- La8AuGa2 (C2/m, No. 12): DFT-r2SCAN d_NN(La–Au) 3.10 angstrom, d_NN(La–Ga) 3.18 angstrom